First-principles data

polar orthorhombic hafnium oxide (space group Pca21), Sc-Al pair (Sc_Hf–Al_Hf); HSE06; binding energy of the complex (Al_Hf[-] + Sc_Hf[-] -> (Al_Hf–Sc_Hf)[2-], > 0 is attractive): -0.08 eV